{"formula": "tetragonal H4 Ti1 V1", "sg": "P4/mmm, no. 123", "xc": "r2SCAN", "EFG Vzz (Ti) [×10²¹ V/m²]": 0.76, "EFG asymmetry (Ti)": 0.00, "absolute value of the nuclear quadrupole coupling constant of titanium [MHz]": 4.51, "highest zero-field quadrupole resonance frequency of the Ti nuclei [MHz]": 0.967, "EFG Vzz (V) [×10²¹ V/m²]": -0.58, "EFG asymmetry (V)": 0.00}
{"formula": "trigonal Pt5 S3 Se6 Te1", "sg": "P3m1, no. 156", "case": "+2.25% biaxial strain parallel to (0001)", "xc": "v2-sregTM", "density of electronic states g(E) within roughly 0.4 eV on either side of the Fermi level [states/eV per atom]": 0.268}
{"formula": "monoclinic Ba6 Pd3 Rh1", "sg": "P2₁/c, no. 14", "xc": "r2SCAN", "product of resistivity and electron mean free path along the least favourable axis [×10⁻¹⁶ Ω m²]": 57.2}
{"formula": "tetragonal Be7 Hg1 Sb16 Sn8", "sg": "I-4, no. 82", "xc": "HSEsol", "density [g/cc]": 5.87, "energy relative to competing phases [meV per atom]": 10}
{"formula": "tetragonal Ni1 Pt1 Ti4", "sg": "P4/mmm, no. 123", "xc": "PBEsol", "mean atomic volume [A^3/atom]": 14.9}
{"formula": "monoclinic C₁₂H₆HgI₂N₂O₂", "sg": "Cc, no. 9", "xc": "r2SCAN+rVV10", "Hg 5d PDOS per atom integrated over occupied states": 9.9, "mercury 5d band centre (filled states only, valence band top at zero) [eV]": -5.77, "C 2p PDOS per atom integrated over occupied states": 2.5, "carbon 2p band centre (filled states only, valence band top at zero) [eV]": -5.58, "O 2p PDOS per atom integrated over occupied states": 4.5, "oxygen 2p band centre (filled states only, valence band top at zero) [eV]": -4.02}
{"formula": "β-Si₃N₄", "case": "Ge_Si", "xc": "HSE06", "(0/2-) defect level above the top of the valence band [eV]": 4.74, "(0/2-) defect level below the bottom of the conduction band [eV]": 1.03}
{"formula": "rhombohedral Bi1 Ge3 Sc8 Te4", "sg": "R-3m, no. 166", "xc": "r2SCAN", "elastic stiffness constant C11 [GPa]": 129, "elastic stiffness constant C12 [GPa]": 38.1, "elastic stiffness constant C13 [GPa]": 45.2, "elastic stiffness constant C33 [GPa]": 118, "elastic stiffness constant C44 [GPa]": 52.5, "elastic stiffness constant C14 [GPa]": -13.3}
{"formula": "monoclinic Ba1 Bi2", "sg": "C2/m, no. 12", "xc": "HSE06", "calculated band gap [eV]": 0.00}
{"formula": "α-BeO", "case": "F_O-Hᵢ complex", "xc": "r2SCAN", "remark": "some electrons of F_O–H_i(-4) may be the host's own; F_O–H_i(-4) may not be converged", "metastable (3-/4-) defect level above the top of the valence band [eV]": 7.97}
{"formula": "LiTl3S2", "sg": "C2/m", "xc": "r2SCAN+rVV10 shifted to the HSE06 gap", "refractive index extrapolated to infinite wavelength": 2.93, "optical dielectric constant": 8.56, "refractive index at 589 nm": 3.72, "long-wavelength birefringence": 0.244, "birefringence Δn at 589 nm": 0.584, "photon energy hν at the 1 per micron onset of direct absorption [eV]": 2.04}
{"formula": "CsCdN3O6", "sg": "R3", "case": "neutral N vacancy, 33-atom cell, from the pure elements", "xc": "SCAN+rVV10", "remark": "doubtful: it includes the strain energy of another functional's geometry", "defect formation enthalpy ΔHf [eV]": 1.31}
{"formula": "monoclinic Na5 Ni9 O16", "sg": "P2/m, no. 10", "xc": "r2SCAN", "formation energy from the elements [eV/atom]": -1.28}
{"formula": "orthorhombic As1 Mg1 Sb1 Sr2", "sg": "Cmc2₁, no. 36", "case": "conduction electrons", "xc": "HSE06+SOC", "peak thermoelectric power factor per relaxation time at 300 K [×10¹⁰ W/(m K² s)]": 5.1, "peak thermoelectric power factor per relaxation time at 600 K [×10¹⁰ W/(m K² s)]": 14, "peak thermoelectric power factor per relaxation time at 900 K [×10¹⁰ W/(m K² s)]": 28}
{"formula": "orthorhombic Cs1 O6 Ta1 U1", "sg": "Imma, no. 74", "xc": "r2SCAN", "conduction-band effective mass along b [m₀]": 10}
{"formula": "orthorhombic Si₂CN₄ (100)/rhombohedral LiCoO₂ (0001) interface", "xc": "r2SCAN+rVV10 with HSE06 band edges", "valence band offset of Si₂CN₄ with respect to LiCoO₂ [eV]": 0.130, "conduction band offset of Si₂CN₄ with respect to LiCoO₂ [eV]": 1.65}
{"formula": "rhombohedral Ga1 In1 O2", "sg": "R-3m, no. 166", "case": "conduction electrons", "xc": "r2SCAN+SOC", "remark": "The undoped crystal's own electrons and holes change the coefficient by 10 μV/K or more up to 10²⁰ per cm³ at 300 K, up to 10²⁰ at 600 K and up to 10²⁰ at 900 K, and the second set's often at heavier doping and lower temperature too. Those values, of which some even have their sign reversed, hang on the overlap, and on giving electrons and holes the same relaxation time. r2SCAN can close a real gap. HSE06 gives these bands a gap of 0.05 eV", "Seebeck coefficient at 300 K and a carrier concentration of 1e+18 cm⁻³ [μV/K]": 42, "Seebeck coefficient at 300 K and a carrier concentration of 1e+19 cm⁻³ [μV/K]": 39, "Seebeck coefficient at 300 K and a carrier concentration of 1e+20 cm⁻³ [μV/K]": -31, "Seebeck coefficient at 300 K and a carrier concentration of 1e+21 cm⁻³ [μV/K]": -40}
{"formula": "monoclinic C1 Sn1", "sg": "P2₁/m, no. 11", "xc": "r2SCAN+rVV10", "largest site-resolved magnetic moment [μB]": 0.10, "saturation magnetic polarisation Js [T]": 0.01, "magnitude of the spin polarisation P at the Fermi energy [%]": 7}
{"formula": "ZrCuAg", "sg": "P-6m2", "xc": "r2SCAN", "product of resistivity and electron mean free path along the least favourable axis [×10⁻¹⁶ Ω m²]": 12.3}
{"formula": "tetragonal Co1 Ga1 Ir1 Nb1", "sg": "I-4m2, no. 119", "xc": "r2SCAN", "rigidity modulus [GPa]": 84.1, "E-modulus [GPa]": 226, "ν": 0.34, "density [g/cc]": 12.3, "hydrostatic bulk modulus [GPa]": 240, "A^U": 1.4}
{"formula": "monoclinic F5 Fe1 Mn1", "sg": "C2/c, no. 15", "xc": "r2SCAN+U", "elastic stiffness constant C11 [GPa]": 187, "elastic stiffness constant C12 [GPa]": 22.3, "elastic stiffness constant C13 [GPa]": 63.6, "elastic stiffness constant C22 [GPa]": 154, "elastic stiffness constant C23 [GPa]": 55.3, "elastic stiffness constant C33 [GPa]": 129}
{"formula": "wurtzite GaSb", "case": "V_Ga, under the most favorable growth conditions for the defect", "xc": "r2SCAN+rVV10 with HSE06 band edges", "E_f(q = +1, EF = E_VBM) [eV]": 2.59, "E_f(q = 0, EF = E_VBM) [eV]": 2.07, "E_f(q = -1, EF = E_VBM) [eV]": 2.10, "E_f(q = -2, EF = E_VBM) [eV]": 2.21, "E_f(q = -3, EF = E_VBM) [eV]": 2.58}
{"formula": "Cu(001) on MgO(001) (rock salt structure)", "xc": "r2SCAN+rVV10", "remark": "this method failed a lab check: a work of adhesion's change between two substrates", "W_sep [J m-2]": 0.76, "metal–substrate work of adhesion Wa (not exceeding 2σ_metal) [J m-2]": 0.76, "equilibrium contact angle [°]": 128, "observed": "Cu on MgO: work of adhesion = 1.92 J/m² ((100) face, 298 K, solid 7 ML Cu film, roughness factor taken as 1.14, adsorption calorimetry)"}
{"formula": "rhombohedral Ag3 S3 Se1 V1", "sg": "R3m, no. 160", "xc": "HSE06", "frequency of the lowest Γ-point optical mode (negative values denote imaginary frequencies) [1/cm]": 38.09}
{"formula": "orthorhombic Ca1 Cu1 O2", "sg": "Cmmm, no. 65", "xc": "HSE06", "largest absolute integrated magnetization in any Cu atomic sphere [μB]": 0.66, "largest absolute integrated magnetization in any O atomic sphere [μB]": 0.18, "observed": "Ca1 Cu1 O2 (P4/mmm): ordered moment = 0.51 μB (for Cu)"}
{"formula": "cubic F4 Ge1", "sg": "I-43m, no. 217", "case": "under 1 GPa pressure", "xc": "HSE06+D3", "absorption edge at α = 10 μm⁻¹ [eV]": 8.497, "power reflection coefficient at 589 nm [%]": 2.156, "refractive index at 589 nm": 1.344, "k (589 nm)": 0.000, "refractive index at 193 nm": 1.418, "k (193 nm)": 0.000}
{"formula": "tetragonal Au2 Ca1 Ge2", "sg": "I4/mmm, no. 139", "xc": "r2SCAN", "remark": "doubtful", "frequency of the lowest Γ-point optical mode (negative values denote imaginary frequencies) [1/cm]": 13.20}
{"formula": "triclinic In1 O3 Ti1", "sg": "P-1, no. 2", "xc": "r2SCAN+U", "calculated Eg^dir [eV]": 1.00}
{"formula": "AgCuAl2S4", "sg": "I-42m", "xc": "r2SCAN", "absolute value of the nuclear quadrupole coupling constant of sulfur [MHz]": 10.1, "highest zero-field quadrupole resonance frequency of the S nuclei [MHz]": 5.48}
{"formula": "monoclinic Ni1 Sc1 Si2 Zr1", "sg": "C2/m, no. 12", "xc": "r2SCAN", "EFG Vzz (Sc) [×10²¹ V/m²]": -0.56, "EFG asymmetry (Sc)": 0.68, "absolute value of the nuclear quadrupole coupling constant of scandium [MHz]": 3.00, "highest zero-field quadrupole resonance frequency of the Sc nuclei [MHz]": 0.612, "EFG Vzz (Zr) [×10²¹ V/m²]": 4.89, "EFG asymmetry (Zr)": 0.54}
{"formula": "Ag2ZnSiO4", "sg": "Pc", "xc": "r2SCAN", "density [g/cc]": 5.96, "energy relative to competing phases [meV per atom]": 15, "cohesive energy of the solid [eV/atom]": 4.49}
{"formula": "AmCl5", "sg": "P-1", "xc": "r2SCAN+rVV10", "saturation magnetic polarisation Js [T]": 0.44}